Calculated properties

Calculations on La₂SrS₂F₄ in I4/mmm with PBEsol (remark: without LO-TO splitting) yield an ω_max(Γ) of 377 cm⁻¹. Calculations on the Ba₂UO₁₀P₂(001) surface in C2/m (top layer O, then O and Ba) with r2SCAN yield a vertical relaxation of surface oxygen (negative towards the centre of the slab) of -0.01 Å.